formula; space group; system; theory; remark; result
Sc2WO6; P42/mnm; holes; r2SCAN with spin–orbit coupling; -; "Seebeck coefficient at 300 K (doping 1e+18 per cm³) 590 μV/K; Seebeck coefficient at 300 K (doping 1e+19 per cm³) 393 μV/K; Seebeck coefficient at 300 K (doping 1e+20 per cm³) 203 μV/K; Seebeck coefficient at 300 K (doping 1e+21 per cm³) 59 μV/K"
Ta₂O₅ (100) on ScAl₃N₄ (010) [wurtzite (11-20)]; -; -; r2SCAN+rVV10; -; "work of separation 2.73 J/m²; shortest distance across 1.86 Å; interface dipole 2.05 eV"
Sr₂YHfAs₄; P2/m; -; r2SCAN+rVV10; -; "absorption of a small sphere in water (400 to 700 nm) 19 μm²/μm³; absorption of a small sphere in water (700 to 1350 nm) 8.7 μm²/μm³"
Mg₄Pt₁₅Sb; P4/mmm; neutral missing Mg atom (VMg), site 2g at 0 0 0.4, Mg-rich; r2SCAN; -; formation energy 3.31 eV
Cu2InGaTe4; I-42m; electrons; r2SCAN with spin–orbit coupling; The undoped crystal's own electrons and holes change the coefficient by 10 μV/K or more up to 10¹⁸ per cm³ at 300 K, up to 10¹⁹ at 600 K and up to 10¹⁹ at 900 K, and the second set's often at heavier doping and lower temperature too. Those values hang on the gap, and on giving electrons and holes the same relaxation time. r2SCAN usually makes a gap too narrow. HSE06 gives these bands a gap of 0.62 eV; "Seebeck coefficient at 300 K (doping 1e+18 per cm³) -275 μV/K; Seebeck coefficient at 300 K (doping 1e+19 per cm³) -158 μV/K; Seebeck coefficient at 300 K (doping 1e+20 per cm³) -48 μV/K"
Ba₂PtCuSb₂; P-6m2; -1.5% biaxial strain in the (0001) plane; LDA; -; density of states within about 0.2 eV of the Fermi level 0.403 states/eV per atom
La₂PdGe; Amm2; -; r2SCAN; -; formation energy -0.91 eV/atom
In₄Al₂P₃Sb₃; P3m1; -0.8% uniaxial strain along [11-20]; PBEsol; -; volume 28.0 Å³/atom